{"formula": "Mg3IrPd2In3", "sg": "P-62m", "xc": "r2SCAN", "elastic stiffness constant C11 [GPa]": 158, "elastic stiffness constant C12 [GPa]": 94.9, "elastic stiffness constant C13 [GPa]": 76.6, "elastic stiffness constant C33 [GPa]": 85.3, "elastic stiffness constant C44 [GPa]": 44.0}
{"formula": "TaFeAs", "sg": "F-43m", "xc": "r2SCAN", "elastic stiffness constant C11 [GPa]": 365, "elastic stiffness constant C12 [GPa]": 136}
{"formula": "Ba3Y2H2O5", "sg": "Imm2", "xc": "r2SCAN", "elastic stiffness constant C44 [GPa]": 23.9, "elastic stiffness constant C55 [GPa]": 46.5, "elastic stiffness constant C66 [GPa]": 25.0}
{"formula": "Li3GaSiO5", "sg": "Pna2_1", "xc": "r2SCAN", "elastic stiffness constant C11 [GPa]": 163, "elastic stiffness constant C12 [GPa]": 60.9, "elastic stiffness constant C13 [GPa]": 52.6, "elastic stiffness constant C22 [GPa]": 142, "elastic stiffness constant C23 [GPa]": 50.3, "elastic stiffness constant C33 [GPa]": 170}
{"formula": "potassium metathioborate (KBS2)", "sg": "R-3c", "xc": "r2SCAN", "elastic stiffness constant C11 [GPa]": 34.0, "elastic stiffness constant C12 [GPa]": 18.8, "elastic stiffness constant C13 [GPa]": 11.9, "elastic stiffness constant C33 [GPa]": 19.0, "elastic stiffness constant C44 [GPa]": 5.3, "elastic stiffness constant C14 [GPa]": -1.4}
{"formula": "Ba2ZnV2O8", "sg": "P21/c", "xc": "r2SCAN", "elastic stiffness constant C46 [GPa]": -0.6}
{"formula": "SrZnOSe", "sg": "Cmc2_1", "xc": "r2SCAN", "elastic stiffness constant C44 [GPa]": 24.4, "elastic stiffness constant C55 [GPa]": 20.4, "elastic stiffness constant C66 [GPa]": 38.8}
{"formula": "ZnInVF6", "sg": "C2", "xc": "r2SCAN+U", "elastic stiffness constant C44 [GPa]": 9.8, "elastic stiffness constant C55 [GPa]": 10.0, "elastic stiffness constant C66 [GPa]": 13.8, "elastic stiffness constant C15 [GPa]": 3.6, "elastic stiffness constant C25 [GPa]": -4.1, "elastic stiffness constant C35 [GPa]": -0.4}
{"formula": "Rb2AgSbS4", "sg": "P2_1/c", "xc": "r2SCAN+rVV10", "elastic stiffness constant C46 [GPa]": 1.3}
{"formula": "CaAu2(SO4)4", "sg": "C2/m", "xc": "r2SCAN", "elastic stiffness constant C46 [GPa]": 2.4}
{"formula": "InGaSe3", "sg": "Cc", "xc": "r2SCAN+rVV10", "elastic stiffness constant C11 [GPa]": 62.1, "elastic stiffness constant C12 [GPa]": 20.7, "elastic stiffness constant C13 [GPa]": 21.1, "elastic stiffness constant C22 [GPa]": 57.5, "elastic stiffness constant C23 [GPa]": 11.3, "elastic stiffness constant C33 [GPa]": 81.9}
{"formula": "Sc2ReB6", "sg": "Pbam", "xc": "r2SCAN", "elastic stiffness constant C11 [GPa]": 550, "elastic stiffness constant C12 [GPa]": 90.9, "elastic stiffness constant C13 [GPa]": 101, "elastic stiffness constant C22 [GPa]": 526, "elastic stiffness constant C23 [GPa]": 107, "elastic stiffness constant C33 [GPa]": 437}